1. monoclinic HfO₂, complex of silicon incorporated on the hafnium sublattice and strontium incorporated on the hafnium sublattice: r²SCAN (remark: some electrons of Si_Hf–Sr_Hf(-4) may be the host's own) (2-/4-) transition level above the valence band 4.71 eV
2. triclinic V₈BaO₂₁ (P1̄), vacancy on the vanadium sublattice, Wyckoff position 2i (0.46, 0.18, 0.08): HSE (+/-) transition level above the valence band 0.84 eV, (+/-) transition level below the conduction band 1.58 eV
3. Cu2CdSnS4 (Pmn21), Mg on Cu's site: HSE (+/0) donor level above the valence band 1.12 eV, (+/0) donor level below the conduction band 0.01 eV
4. fergusonite NbYO₄ (C2/c), native niobium interstitial: DD-RSH-CAM (5+/4+) transition level above the valence band 2.98 eV, (5+/4+) transition level below the conduction band 3.41 eV, (4+/3+) transition level above the valence band 3.19 eV, (4+/3+) transition level below the conduction band 3.20 eV, (3+/2+) triple donor level above the valence band 3.53 eV, (3+/2+) triple donor level below the conduction band 2.86 eV